Calculated properties

SbPO4 (Cmcm, No. 63) was studied in OFR2, where its volume of the unit cell equals 323.9 Å³ and its number of formula units Z equals 4. cubic CaTiO3 was studied in rigid-ion Morse (force field), where its unit cell volume equals 56.97 Å³ and its number of formula units Z equals 1. NaGeSb (P3m1) was studied in r2SCAN, where its unit-cell volume equals 83.22 Å³, its number of atoms in the cell equals 3 and its volume per atom equals 27.74 Å³. Within AM05, orthorhombic CsPbBr3 is found to have a unit cell volume (Z = 4) of 812.0 Å³. Nb2CP MAX phase was studied in r2SCAN, where its volume of the conventional unit cell (8 atoms) equals 109.3 Å³. Within HSE06, La2Ni2Zn (C2/m, No. 12) is found to have a volume of the unit cell of 206.2 Å³ and a number of formula units Z of 2. Within r2SCAN, WCrNi (Imma, No. 74) is found to have a unit cell volume of 148.6 Å³, a number of atoms in the cell of 12 and a volume per atom of 12.38 Å³. perovskite BaZrS3 was studied in PBEsol, where its unit cell volume equals 485.6 Å³ and its number of atoms in the cell equals 20. Ca(NH2)Br (Imma, No. 74) was studied in r2SCAN, where its unit cell volume equals 344.2 Å³ and its number of formula units Z equals 4. LaAsO4 (I41/amd) was studied in r2SCAN, where its conventional cell volume equals 360.1 Å³, its number of atoms in the cell equals 24 and its volume per atom equals 15.00 Å³. BaSr2SnC (P4/mmm, No. 123) was studied in r2SCAN, where its conventional cell volume (5 atoms) equals 159.1 Å³ and its volume per atom equals 31.82 Å³. Within r2SCAN, ZrNiGe (Pnma, No. 62) is found to have a volume of the unit cell of 186.5 Å³ and a number of formula units Z of 4.